Rb2Cu2HfTe4 in C222 was studied in r²SCAN+rVV10, where its calculated SOC-corrected minimum direct gap equals 1.80 eV.

TlOF in Pnma was studied in DFT (r2SCAN), where its calculated SOC-corrected minimum direct gap equals 1.12 eV.

K2SnCl2F4 in I4/mmm was studied in DFT (r2SCAN), where its calculated SOC-corrected minimum direct gap equals 5.27 eV.

Zr3I2Br4 in P3m1 was studied in r²SCAN+rVV10, where its calculated SOC-corrected minimum direct gap equals 1.24 eV.

Within r²SCAN+rVV10, ordered Rb0.25Li0.75HgBr3 in R32 is found to have a calculated SOC-corrected minimum direct gap of 2.25 eV.

RbNaPoCl6 in P312 was studied in r²SCAN+rVV10, where its calculated SOC-corrected minimum direct gap equals 2.73 eV.

Within DFT (r2SCAN), orthorhombic Y2W3O12 is found to have a calculated SOC-corrected minimum direct gap of 5.13 eV.

rock-salt CaTe in Fm-3m was studied in r²SCAN+rVV10, where its calculated SOC-corrected minimum direct gap equals 2.78 eV.